DFT results

Compound	Symmetry	Method	Lattice parameter along the a axis [angstrom]	Unit cell dimension c [angstrom]	Calculated density [g/cc]	Mean nearest-neighbor separation [angstrom]
PdNiSn	P4/nmm	DFT-PBEsol	3.803	6.486	10.05	2.573